DFT results

Task: estimate the MACE-MPA-0 (machine-learned potential) result for MgCdSi$_{2}$As$_{4}$ (space group I$\bar{4}$, tetragonal).
Answer: formation enthalpy -0.2 eV per atom

Q: What does PET-OMat-S (machine-learned potential) give for Sc4RuIr3 (space group I4/mmm)?
A: The formation enthalpy is -0.9 eV per atom.